First-principles data

MACE-MPA-0+D3(BJ) (machine-learned potential) predicts that monoclinic In2GaAlAs2P2 (Cm, #8) has a unit cell volume of 386.8 Å³ and a number of formula units Z of 2.

PET-OMat-S (machine-learned potential) predicts that monoclinic GaScInN3 (Cc, #9) has a unit cell volume (Z = 4) of 338.7 Å³.

GGA-PBEsol predicts that LaCuIn3 (Fmm2) has a unit cell volume of 464.2 Å³ and a number of formula units Z of 4.

r2SCAN+rVV10 gives monoclinic Ga19P7Se13 (Cm, #8) a unit-cell volume (Z = 2) of 1785 Å³.

r2SCANh predicts that yellow-phase CsPbI3 has a conventional cell volume of 927.4 Å³ and a number of atoms in the cell of 20.

r²SCAN gives trigonal Tl2CdO2 (P-3m1, #164) a conventional cell volume (Z = 1) of 95.45 Å³.

LC-ωPBE predicts that vacancy-ordered double perovskite Cs2TeCl6 has a cell volume of 1201 Å³ and a number of atoms in the cell of 36.

MACE-MPA-0 (machine-learned potential) predicts that orthorhombic In3As2N (Cmc21, #36) has a cell volume V of 574.7 Å³ and a number of formula units Z of 4.